Computed values

MACE-MPA-0 (machine-learned potential) predicts that Sr2CdHg in Fm-3m has a volume of the conventional unit cell (16 atoms) of 533.2 Å³ and a volume per atom of 33.32 Å³.
DFT (PBE) predicts that monoclinic GeSiN2O in Cm has a volume of the conventional unit cell (20 atoms) of 261.8 Å³.
SevenNet-l3i5 (machine-learned potential) predicts that monoclinic barium strontium lanthanum fluoride (BaSrLa2F10) in C2 has a volume of the conventional unit cell of 458.4 Å³ and a number of atoms in the cell of 28.
DFT (r2SCAN) gives monoclinic europium aluminum titanium oxide (Eu2AlTiO6) in P2_1/c a volume of the conventional unit cell of 222.2 Å³ and a number of atoms in the cell of 20.
DFT (LDA) gives tetragonal lanthanum vanadium sulfide (LaVS4) in I4_1/a a volume of the conventional unit cell of 533.4 Å³ and a number of formula units Z of 4.
MACE-MPA-0 (machine-learned potential) gives cubic ZnAg3 intermetallic in Pm-3m a volume of the conventional unit cell of 68.60 Å³ and a number of atoms in the cell of 4.
PET-MAD-S 1.6 (machine-learned potential) predicts that Na2CdThTe4 in P2/m has a volume of the conventional unit cell of 255.4 Å³ and a number of atoms in the cell of 8.
r2SCAN+rVV10 predicts that triclinic C10H14O4Pt in P-1 has a volume of the conventional unit cell (Z = 1) of 261.0 Å³.
DFT (PBEsol) gives cubic TaCd12 intermetallic in Im-3 a volume of the conventional unit cell (Z = 2) of 546.4 Å³.
r2SCAN+rVV10 gives B2 YIr in Pm-3m a volume of the conventional unit cell (2 atoms) of 39.44 Å³ and a volume per atom of 19.72 Å³.
DFT (PBEsol) predicts that Mg2CdZnO4 in P-4m2 has a volume of the conventional unit cell of 102.6 Å³ and a number of atoms in the cell of 8.
DFT (LDA) gives rhombohedral LuLiSTe in R-3m a volume of the conventional unit cell (hexagonal axes, 24 atoms) of 542.2 Å³.
PET-OMAD-S (machine-learned potential) gives trigonal SiC2 in P-3m1 a volume of the conventional unit cell of 54.27 Å³ and a number of atoms in the cell of 6.
HSE06+D3 gives rhombohedral thallium bismuth telluride (TlBiTe2) in R-3m a volume of the conventional unit cell (hexagonal axes, Z = 3) of 394.8 Å³.
AM05 gives cubic CsRbNaAlH6 in F-43m a volume of the conventional unit cell of 601.4 Å³, a number of formula units Z of 4 and a volume per atom of 15.03 Å³.
DFT (PBE) predicts that CuPt-ordered InGaP2 in R3m has a volume of the conventional unit cell (hexagonal axes) of 283.5 Å³, a number of atoms in the cell of 12 and a volume per atom of 23.63 Å³.
PET-OMat-S (machine-learned potential) predicts that orthorhombic titanium vanadium oxide (TiVO4) in Pmn2_1 has a volume of the conventional unit cell of 201.5 Å³ and a number of atoms in the cell of 12.
DFT (r2SCAN) gives Cr2Mn4Zn3N3 in C2/c a volume of the conventional unit cell (Z = 4) of 569.3 Å³.
AM05 gives CrP4 in C2/c a volume of the conventional unit cell (20 atoms) of 287.4 Å³ and a volume per atom of 14.37 Å³.
DFT (r2SCAN) gives orthorhombic zirconium phosphide (Zr3P) in Pnma a volume of the conventional unit cell of 318.9 Å³, a number of atoms in the cell of 16 and a volume per atom of 19.93 Å³.
DFT (r2SCAN) gives tetragonal lanthanum tin oxide (LaSnO) in P4/nmm a volume of the conventional unit cell of 140.7 Å³ and a number of formula units Z of 2.
MACE-MPA-0 (machine-learned potential) predicts that TiWO5 in Pmn21 has a volume of the conventional unit cell (14 atoms) of 192.0 Å³.
hybrid DFT (HSE06) predicts that orthorhombic rubidium calcium chloride (RbCa2Cl5) in Immm has a volume of the conventional unit cell (16 atoms) of 443.5 Å³.
DFT (PBEsol) gives NiAs-type NbS in P63/mmc a volume of the conventional unit cell of 60.54 Å³ and a number of atoms in the cell of 4.